Within r2SCAN, the Nd-Ni-In compound NdNiIn4 in No. 63 is found to have a reflectance (450 nm) of 60 %, a reflectance (550 nm) of 61 %, a reflectance (633 nm) of 59 % and a reflectance (650 nm) of 59 %.
Within r2SCAN, the Pd-Ag compound PdAg8 in No. 139 is found to have a reflectance (450 nm) of 63 %, a reflectance (550 nm) of 74 %, a reflectance (633 nm) of 82 % and a reflectance (650 nm) of 84 %.
Within r2SCAN, the calcium cobalt zinc nitride Ca2CoZnN in No. 123 is found to have a reflectance (450 nm) of 41 %, a reflectance (550 nm) of 44 %, a reflectance (633 nm) of 48 % and a reflectance (650 nm) of 49 %.
Within r2SCAN, the Zr-Rh compound Zr8Rh in No. 139 is found to have a reflectance (450 nm) of 53 %, a reflectance (550 nm) of 53 %, a reflectance (633 nm) of 63 % and a reflectance (650 nm) of 64 %.
Within r2SCAN, the Y-Ni-Al compound Y4Ni4Al in No. 12 is found to have a reflectance (450 nm) of 54 %, a reflectance (550 nm) of 56 %, a reflectance (633 nm) of 57 % and a reflectance (650 nm) of 57 %.